DFT results

r2SCAN predicts that CaLaIrO6 in P-31c, trigonal has a unit cell volume of 263.0 Å³ and a number of formula units Z of 2.